Q: What does a learned potential, quasi-harmonic to first order, at constant pressure, without any electrons' part, on a structure that the potential relaxed and DFT didn't give for OsSi2 (osmium disilicide) (space group Cmce, no. 64)?
A: The heat capacity at constant pressure at 300 K by a learned potential is 63.0 J/(mol K).

Q: What does a learned potential, quasi-harmonic to first order, at constant pressure, without any electrons' part, on a structure that the potential relaxed and DFT didn't give for Ir4 Li3 Te12 Zr2 (space group P2/m, no. 10)?
A: The heat capacity at constant pressure at 300 K by a learned potential is 506 J/(mol K).

Task: estimate the a learned potential, quasi-harmonic to first order, at constant pressure, without any electrons' part, on a structure that the potential relaxed and DFT didn't result for Hf1 S4 Sr2 (space group Pbam, no. 55).
Answer: heat capacity at constant pressure at 300 K by a learned potential 164.5 J/(mol K)

Task: estimate the a learned potential, quasi-harmonic to first order, at constant pressure, without any electrons' part, on a structure that the potential relaxed and DFT didn't result for Heusler ScAu2Al.
Answer: heat capacity at constant pressure at 300 K by a learned potential 98.4 J/(mol K)

Task: estimate the a learned potential, quasi-harmonic to first order, at constant pressure, on a structure that the potential relaxed and DFT didn't result for Os4 Se5 Te3 (space group R3, no. 146).
Answer: heat capacity at constant pressure at 300 K by a learned potential 281 J/(mol K)

Task: estimate the a learned potential, quasi-harmonic to first order, at constant pressure, without any electrons' part, on a structure that the potential relaxed and DFT didn't result for O1 Si1 Ti3 (space group Cmcm, no. 63).
Answer: heat capacity at constant pressure at 300 K by a learned potential 104.5 J/(mol K)

Q: What does a learned potential, quasi-harmonic to first order, at constant pressure, without any electrons' part, on a structure that the potential relaxed and DFT didn't give for Ge1 Hf2 Pt2 Sn1 (space group R3m, no. 160)?
A: The heat capacity at constant pressure at 300 K by a learned potential is 144.6 J/(mol K).

Task: estimate the a learned potential, quasi-harmonic to first order, at constant pressure, without any electrons' part, on a structure that the potential relaxed and DFT didn't result for Ag9 C3 Ti4 (space group R-3m, no. 166).
Answer: heat capacity at constant pressure at 300 K by a learned potential 349 J/(mol K)

Q: What does a learned potential, quasi-harmonic to first order, at constant pressure, on a structure that the potential relaxed and DFT didn't give for Ca1 Os6 Si4 (space group P-6m2, no. 187)?
A: The heat capacity at constant pressure at 300 K by a learned potential is 250 J/(mol K).

Q: What does a learned potential, quasi-harmonic to first order, at constant pressure, without any electrons' part, on a structure that the potential relaxed and DFT didn't give for Cu3Mg2TaO6 (space group C2/m)?
A: The heat capacity at constant pressure at 300 K by a learned potential is 233 J/(mol K).

Task: estimate the a learned potential, quasi-harmonic to first order, at constant pressure, without any electrons' part, on a structure that the potential relaxed and DFT didn't result for Ni2GeSi (space group Pmn21).
Answer: heat capacity at constant pressure at 300 K by a learned potential 91.2 J/(mol K)

Q: What does a learned potential, quasi-harmonic to first order, at constant pressure, without any electrons' part, on a structure that the potential relaxed and DFT didn't give for PON (phosphoryl nitride) (space group I41/a, no. 88)?
A: The heat capacity at constant pressure at 300 K by a learned potential is 41.1 J/(mol K).

Q: What does a learned potential, quasi-harmonic to first order, at constant pressure, without any electrons' part, on a structure that the potential relaxed and DFT didn't give for hexagonal pentatitanium trisilicide (Ti5Si3)?
A: The heat capacity at constant pressure at 300 K by a learned potential is 174.4 J/(mol K).
In experiments on it, the heat capacity is 187 J/(mol K) (298.15 K).

Task: estimate the a learned potential, quasi-harmonic to first order, at constant pressure, without any electrons' part, on a structure that the potential relaxed and DFT didn't result for O1 S1 Si1 (space group I-43m, no. 217).
Answer: heat capacity at constant pressure at 300 K by a learned potential 52.2 J/(mol K)

Task: estimate the a learned potential, quasi-harmonic to first order, at constant pressure, without any electrons' part, on a structure that the potential relaxed and DFT didn't result for Au1 Pd1 (space group R-3m, no. 166).
Answer: heat capacity at constant pressure at 300 K by a learned potential 49.4 J/(mol K)

Task: estimate the a learned potential, quasi-harmonic to first order, at constant pressure, on a structure that the potential relaxed and DFT didn't result for Th3P4-type Nd3Te4.
Answer: heat capacity at constant pressure at 300 K by a learned potential 175.0 J/(mol K)

Task: estimate the a learned potential, quasi-harmonic to first order, at constant pressure, without any electrons' part, on a structure that the potential relaxed and DFT didn't result for FeB-type hafnium monosilicide (HfSi).
Answer: heat capacity at constant pressure at 300 K by a learned potential 44.6 J/(mol K)